Nb3GaN (Cmcm) by optPBE-vdW -> density of states within about 0.2 eV of the Fermi level 0.492 states/eV per atom
Pt2NbMn (P4/mmm) by r2SCAN+rVV10 -> density of states within about 0.2 eV of the Fermi level 0.303 states/eV per atom, mean Fermi velocity 4.957 10⁵ m/s, spin polarisation near the Fermi level -60.18 %, largest spin moment on one atom 3.312 μB
InPdTiZr (P4mm), (110) face, 8.5 Å film by PBEsol -> density of states within about 0.2 eV of the Fermi level 1.111 states/eV per atom
AuCd3Ba2Ge4 (C222) by HSE06 -> density of states within about 0.2 eV of the Fermi level 0.165 states/eV per atom
ZnTi2Ge3 (Amm2), +2% biaxial strain in the (100) plane by HSE06 -> density of states within about 0.2 eV of the Fermi level 0.398 states/eV per atom, energy relative to the unstrained cell 7.884 meV/atom, mean in-plane stress, positive in tension 3.874 GPa
MgLaYAl (F-43m) by LDA -> density of states within about 0.2 eV of the Fermi level 0.728 states/eV per atom, mean Fermi velocity 2.646 10⁵ m/s
Zn4AgZr (F-43m) by PBEsol -> density of states within about 0.2 eV of the Fermi level 0.669 states/eV per atom, elastic constant C11 109.3 GPa, elastic constant C12 111.4 GPa, elastic constant C44 46.69 GPa
SnHg3S2Te2 (P3m1), at 6 GPa by PBEsol -> density of states within about 0.2 eV of the Fermi level 0.209 states/eV per atom
RuSc4Mg3 (P4/mmm) by vdW-DF-cx -> density of states within about 0.2 eV of the Fermi level 0.799 states/eV per atom
face-centered cubic Zn by r2SCAN -> density of states within about 0.2 eV of the Fermi level 0.289 states/eV per atom, mean Fermi velocity 14.87 10⁵ m/s
CaCu4In (F-43m) by r2SCAN -> density of states within about 0.2 eV of the Fermi level 0.432 states/eV per atom
Ir3Si2 (P-3m1), -2% biaxial strain in the (0001) plane by r2SCAN+rVV10 -> density of states within about 0.2 eV of the Fermi level 0.195 states/eV per atom
CoFeTaTi (F-43m), -1% biaxial strain in the (001) plane by r2SCAN+SOC -> density of states within about 0.2 eV of the Fermi level 0.620 states/eV per atom, largest spin moment on one atom 1.330 μB, largest orbital moment on one atom, in size 0.055 μB
Ti3Pt2Au (P4/mmm) by HSE06 -> density of states within about 0.2 eV of the Fermi level 0.813 states/eV per atom
HfPdCuSn (F-43m) by r2SCAN -> density of states within about 0.2 eV of the Fermi level 0.317 states/eV per atom, mean Fermi velocity 7.424 10⁵ m/s
CdAgCa2 (P4/mmm), on the lattice of Ca2AgIn by HSEsol -> density of states within about 0.2 eV of the Fermi level 0.658 states/eV per atom, mean Fermi velocity 6.181 10⁵ m/s
Zr4GaSiC2 (P-6m2) by PBEsol -> density of states within about 0.2 eV of the Fermi level 0.344 states/eV per atom
ZrV2C2 (Immm) by SCAN+rVV10 -> density of states within about 0.2 eV of the Fermi level 0.366 states/eV per atom
Nb2TiHfGe2 (I4mm) by HSE06 -> density of states within about 0.2 eV of the Fermi level 0.423 states/eV per atom
Hf2TiWAlN5 (Imm2), -1% uniaxial strain along [010] by PBEsol -> density of states within about 0.2 eV of the Fermi level 0.388 states/eV per atom, energy relative to the unstrained cell 1.926 meV/atom, uniaxial stress, positive in tension -6.060 GPa
Mg3Pd3In (R-3m) by HSE06 -> density of states within about 0.2 eV of the Fermi level 0.296 states/eV per atom
antiperovskite AlLa3C by rev-vdW-DF2 -> density of states within about 0.2 eV of the Fermi level 0.716 states/eV per atom
Gd2B3C2 (Cmmm) by r2SCAN+SOC -> density of states within about 0.2 eV of the Fermi level 0.261 states/eV per atom, largest spin moment on one atom 6.795 μB, largest orbital moment on one atom, in size 0.008 μB
Ba2SrCaCd (P4/mmm) by optB86b-vdW -> density of states within about 0.2 eV of the Fermi level 1.502 states/eV per atom
Pt2Nb (Immm) by PBEsol -> density of states within about 0.2 eV of the Fermi level 0.531 states/eV per atom, mean Fermi velocity 6.276 10⁵ m/s
Ir8Mn (I4/mmm) by r2SCAN -> density of states within about 0.2 eV of the Fermi level 0.789 states/eV per atom, spin polarisation near the Fermi level 3.44 %, shear modulus (Hill average) 210.9 GPa, Young's modulus (Hill average) 521.6 GPa, elastic constant C11 634.3 GPa, elastic constant C12 132.2 GPa
K3RbN4F2 (Cm), at 15 GPa by rMS-RPBEl -> density of states within about 0.2 eV of the Fermi level 0.331 states/eV per atom
In2BAlAs4 (R3m) by LDA -> density of states within about 0.2 eV of the Fermi level 0.043 states/eV per atom
Bi-IV (Cmce) by LDA -> density of states within about 0.2 eV of the Fermi level 0.551 states/eV per atom
PtCo4Nb (F-43m), +3% biaxial strain in the (001) plane, other dimensions held by PBEsol -> density of states within about 0.2 eV of the Fermi level 1.666 states/eV per atom, spin polarisation near the Fermi level -70.59 %, largest spin moment on one atom 1.376 μB, magnetocrystalline anisotropy (positive for an easy axis) 0.061 meV/atom, magnetocrystalline anisotropy per volume (positive for an easy axis) 0.763 MJ/m³, orbital moment of the most magnetic element 0.065 μB
Ti2CF2 MXene, isolated sheet, 2 layers by rVV10 -> density of states within about 0.2 eV of the Fermi level 0.387 states/eV per atom
WAs2 (C2/m) by r2SCAN -> density of states within about 0.2 eV of the Fermi level 0.359 states/eV per atom